First-principles data

a film of TlBiS₂(01-12) on CaS(100) was studied in r2SCAN+rVV10, where its W_sep equals 0.628 J m⁻², its shortest interfacial contact distance equals 2.76 Å and its interface dipole potential step ΔV equals 1.07 eV.
Within r2SCAN+rVV10, a film of SrO(100) on Bi₂SiO₅(110) is found to have a W_sep of 0.91 J m⁻², a shortest interfacial contact distance of 2.11 Å and an interface dipole potential step ΔV of -0.51 eV.
Within r2SCAN+rVV10, a film of AlGaN₂(010) [wurtzite (10-10)] on Si₂N₂O(110) is found to have a W_sep of 1.63 J m⁻², a shortest interfacial contact distance of 1.76 Å and an interface dipole potential step ΔV of -0.523 eV.
a film of Zr₃Al₃C₅(0001) on SmRh(111) was studied in r2SCAN+rVV10, where its W_sep equals 3.06 J m⁻², its shortest interfacial contact distance equals 2.43 Å and its work function of the film minus that of the substrate equals -0.58 eV.
a film of Si(100) on Ba₄Sb₂O(001) was studied in r2SCAN+rVV10, where its W_sep equals 1.10 J m⁻², its shortest interfacial contact distance equals 2.75 Å and its interface dipole potential step ΔV equals 2.14 eV.
P-3m1 Ti2O(10-10) on Pa-3 MgTe2(100) was studied in r2SCAN+rVV10 (remark: this method failed a lab check: work of separation), where its W_sep equals 2.75 J m⁻².
Within r2SCAN+rVV10, a film of LaB₆(111) on PtGe₂(010) is found to have a W_sep of 1.43 J m⁻², a shortest interfacial contact distance of 2.05 Å and a work function of the film minus that of the substrate of -0.83 eV.
P4/mmm FePt(101) on R-3c LaAlO3(0001), fit 2 was studied in r2SCAN+rVV10 (remark: this method failed a lab check: work of separation), where its W_sep equals 1.37 J m⁻².
Within r2SCAN+rVV10, a film of YCu₅(0001) on cubic CdS(111)B, coincidence cell 2 (remark: this method failed a lab check: work of separation) is found to have a W_sep of 2.21 J m⁻².
Within r2SCAN+rVV10, a film of AuSn(10-11) on Nb(100) is found to have a W_sep of 3.42 J m⁻² and a shortest interfacial contact distance of 2.75 Å.
a film of YPtSb(110) on RbBr(100) was studied in r2SCAN+rVV10, where its W_sep equals 0.495 J m⁻², its shortest interfacial contact distance equals 3.07 Å and its interface dipole potential step ΔV equals 2.01 eV.
a film of AlInP₂(100) [zincblende (110)] on AlGaAs₂(100) [zincblende (110)] was studied in r2SCAN+rVV10, where its W_sep equals 2.14 J m⁻², its shortest interfacial contact distance equals 2.36 Å and its interface dipole potential step ΔV equals 0.0821 eV.
a film of TiPtSn(100) on KGa₃(112) was studied in r2SCAN+rVV10, where its W_sep equals 1.82 J m⁻², its shortest interfacial contact distance equals 2.50 Å and its interface dipole potential step ΔV equals 0.76 eV.
Within r2SCAN+rVV10, a film of InS(100) on CaF₂(110) is found to have a W_sep of 0.20 J m⁻², a shortest interfacial contact distance of 3.02 Å and an interface dipole potential step ΔV of 0.39 eV.
a film of AlAs(110) on AlInAs₂(100) [zincblende (110)], coincidence cell 2 was studied in r2SCAN+rVV10, where its W_sep equals 1.87 J m⁻², its shortest interfacial contact distance equals 2.46 Å and its interfacial dipole shift equals -0.06 eV.
a film of LaMg₃(100) on GeAsSe(001) was studied in r2SCAN+rVV10 (remark: this method failed a lab check: work of separation), where its W_sep equals 1.88 J m⁻².